Computed values

Mn3Fe [P63/mmc, no. 194]
functional: HSE06 hybrid DFT
cell volume (8 atoms): 79.64 Å³
volume per atom: 9.955 Å³